{"formula": "rhombohedral ScCr2W2O3F9", "sg": "No. 155", "xc": "r2SCAN+U", "volume of the conventional unit cell (hexagonal axes, 51 atoms) [Å³]": 675.2}